Computed values

* Ga4Al12SiAs15 (space group I-43m): r2SCAN unit cell volume (64 atoms) 1462 Å³, volume per atom 22.84 Å³
* SnPbPCl (space group P2/m): LDA unit-cell volume (Z = 2) 203.4 Å³
* Ag2CuAl (space group Pmmm): r2SCAN volume of the conventional unit cell (Z = 1) 60.76 Å³, volume per atom 15.19 Å³
* Pb3CdSe4 (space group I4/mmm): PBEsol cell volume V 429.2 Å³, number of formula units Z 2
* WMo3 (space group C2/m): HSE06 unit cell volume 124.0 Å³, number of atoms in the cell 8
* dihafnium sulfide (Hf2S) (space group P63/mmc): MACE-MPA-0 (machine-learned potential) unit cell volume (Z = 2) 117.6 Å³
* Zn2Ga2O5 (space group R3m): vdW-DF3-opt1 unit cell volume (hexagonal axes, Z = 3) 295.2 Å³, volume per atom 10.93 Å³
* Zr3Mn2Ga6 (space group Pmmn): r2SCAN unit cell volume 373.8 Å³, number of atoms in the cell 22, volume per atom 16.99 Å³
* Cs2AgAu (space group Cmcm): r2SCAN cell volume 594.4 Å³, number of formula units Z 4, volume per atom 37.15 Å³
* AlB4Sb3As2 (space group R3m): r2SCAN volume of the unit cell (hexagonal axes) 546.0 Å³, number of atoms in the cell 30
* HfTaNbC2 (space group C2): HSE06 cell volume (Z = 2) 136.9 Å³
* roaldite (tetrairon nitride): PBE cell volume 54.35 Å³, number of atoms in the cell 5, volume per atom 10.87 Å³
* Co3Fe (space group Pm-3m): PET-OMat-S (machine-learned potential) volume of the unit cell (4 atoms) 44.25 Å³
* CsZn4P3 (space group P4/mmm): r2SCAN volume of the conventional unit cell 171.4 Å³, number of atoms in the cell 8
* AgAuBr4 (space group I4/mcm): r2SCAN+rVV10 unit cell volume (Z = 4) 646.8 Å³
* cubic lithium bismuthide: PBE+D3(BJ) volume of the conventional unit cell (16 atoms) 282.5 Å³
* Tl2LaBr5 (space group Pnma): r2SCAN cell volume (32 atoms) 1070 Å³
* wurtzite gallium nitride: GFN1-xTB (tight binding) unit cell volume (4 atoms) 51.83 Å³
* Sb8Se9S3 (space group P-1): r2SCAN+rVV10 unit-cell volume 1087 Å³, number of atoms in the cell 40
* Ag2In2SeS3 (space group C2): HSE06 unit cell volume 409.4 Å³, number of formula units Z 2
* Zn2Sn2BiP2As (space group C2): r2SCAN conventional cell volume (Z = 2) 413.7 Å³, volume per atom 25.86 Å³
* CaSn2O5 (space group C2/c): SevenNet-l3i5 (machine-learned potential) volume of the conventional unit cell 467.7 Å³, number of atoms in the cell 32
* Cu2AsCl (space group P3m1): PBEsol unit cell volume (4 atoms) 66.21 Å³
* VNi5P (space group P4/mmm): r2SCAN unit cell volume 79.31 Å³, number of atoms in the cell 7, volume per atom 11.33 Å³
* Sr3Pd3Ga2Sn (space group Amm2): r2SCAN cell volume V (18 atoms) 423.1 Å³, volume per atom 23.51 Å³
* PbAu3O6 (space group R-3): r2SCAN unit cell volume (hexagonal axes) 993.6 Å³, number of atoms in the cell 60
* Zr2S (space group P63/mmc): r2SCAN unit-cell volume (Z = 2) 122.6 Å³
* ZnCdTi4O10 (space group Amm2): HSE06 conventional cell volume 444.9 Å³, number of atoms in the cell 32
* (NH4)3KSn4F12 (space group P1): r2SCAN unit cell volume (64 atoms) 842.2 Å³
* LiPt3B (space group P-62m): PBEsol unit cell volume (15 atoms) 203.8 Å³, volume per atom 13.59 Å³
* BaCaSr4In2O2 (space group I4/mmm): vdW-DF3-opt1 cell volume 539.8 Å³, number of atoms in the cell 20
* Na2In3Sn3 (space group Pmmm): PBE unit cell volume 212.6 Å³, number of formula units Z 1